crystal	symmetry	experiment	method	result
SnCu2SiTe4	Fmm2, no. 42	-	r2SCAN+rVV10	E above hull 114 meV per atom; E_coh 3.36 eV atom⁻¹; density of states at the Fermi level 0.015 per eV per atom; bare Sommerfeld coefficient 0.32 mJ/(mol K²); D_calc 5.74 g/cm³; E_form (SOC) -0.034 eV atom⁻¹
Zn5Cu7La	Imm2, no. 44	-	r2SCAN	E above hull 69 meV per atom; E_coh 3.09 eV atom⁻¹; density of states at the Fermi level 0.38 per eV per atom; bare Sommerfeld coefficient 11.7 mJ/(mol K²); D_calc 8.12 g/cm³
GaPt8	I4/mmm, no. 139	-	r2SCAN	E above hull 8 meV per atom; E_coh 5.57 eV atom⁻¹; density of states at the Fermi level 1.00 per eV per atom; bare Sommerfeld coefficient 21.24 mJ/(mol K²); D_calc 19.9 g/cm³; E_form (SOC) -0.194 eV atom⁻¹
Ni5Ti	Cmmm, no. 65	-	r2SCAN	E above hull 47 meV per atom; E_coh 4.92 eV atom⁻¹; density of states at the Fermi level 1.00 per eV per atom; bare Sommerfeld coefficient 14.16 mJ/(mol K²); D_calc 8.50 g/cm³
OsRuYb2O6	C2/m, no. 12	-	r2SCAN	E above hull 174 meV per atom; E_coh 5.66 eV atom⁻¹; density of states at the Fermi level 0.76 per eV per atom; bare Sommerfeld coefficient 18.0 mJ/(mol K²); D_calc 10.44 g/cm³; E_form (SOC) -2.129 eV atom⁻¹
ZnPtRuNb	I-4m2, no. 119	-	r2SCAN	E above hull 12 meV per atom; E_coh 5.48 eV atom⁻¹; density of states at the Fermi level 0.34 per eV per atom; bare Sommerfeld coefficient 3.24 mJ/(mol K²); D_calc 12.64 g/cm³; E_form (SOC) -0.499 eV atom⁻¹
HfCoGa5	P4/mmm	-	r2SCAN	E above hull 0.0 meV per atom; E_coh 3.96 eV atom⁻¹; density of states at the Fermi level 0.32 per eV per atom; bare Sommerfeld coefficient 5.32 mJ/(mol K²); D_calc 8.88 g/cm³; E_form (SOC) -0.344 eV atom⁻¹
ScMnGa2	Cmcm	-	r2SCAN	E above hull 3 meV per atom; E_coh 3.72 eV atom⁻¹; density of states at the Fermi level 0.50 per eV per atom; bare Sommerfeld coefficient 4.76 mJ/(mol K²); D_calc 5.88 g/cm³
Al2Ga9In	P4/mmm, no. 123	-	r2SCAN	E above hull 131 meV per atom; E_coh 2.80 eV atom⁻¹; density of states at the Fermi level 0.33 per eV per atom; bare Sommerfeld coefficient 9.4 mJ/(mol K²); D_calc 6.04 g/cm³
Au2Mn	Pnma, no. 62	Au2Mn (body-centred tetragonal, I4/mmm): density 15.33 g/cm³ (powder, Debye-Scherrer X-ray diffraction)	r2SCAN	E above hull 50 meV per atom; E_coh 3.61 eV atom⁻¹; density of states at the Fermi level 0.36 per eV per atom; bare Sommerfeld coefficient 2.52 mJ/(mol K²); D_calc 14.77 g/cm³; E_form (SOC) -0.264 eV atom⁻¹
Sr3CaSn12	P4/mmm	-	r2SCAN	E above hull 75 meV per atom; E_coh 3.28 eV atom⁻¹; density of states at the Fermi level 0.24 per eV per atom; bare Sommerfeld coefficient 9.0 mJ/(mol K²); D_calc 6.41 g/cm³; E_form (SOC) -0.367 eV atom⁻¹
Cd4LiAs3	R-3m, no. 166	-	r2SCAN	E above hull 48 meV per atom; E_coh 2.10 eV atom⁻¹; density of states at the Fermi level 0.003 per eV per atom; bare Sommerfeld coefficient 0.056 mJ/(mol K²); D_calc 6.05 g/cm³